Computed values

HSE gives InBiTa2O8 (P-1) (-1.6% equibiaxial strain in (001)) a maximum first-shell bond length around bismuth of 2.841 Å and a lattice strain Δd/d0 of the (001) planes of 1.509 %.